First-principles data

tetragonal SrPdAuAs2 (P4/nmm); r²SCAN+rVV10; conventional cell volume: 206.2 Å³; number of atoms in the cell: 10
Heusler Ni2ZrIn (Fm-3m); r2SCAN meta-GGA; conventional cell volume (16 atoms): 246.2 Å³